Simulation summary

According to HSE06, Al on Si's site next to Hf on Si's site in alpha-quartz SiO2 [P3221] (remark: shallow levels aren't counted) has a lowest stable charge of -1 e.